- Ca5SiSb2 (P-3m1, No. 164): r2SCAN+rVV10 unit cell volume 269.4 Å³, number of atoms in the cell 8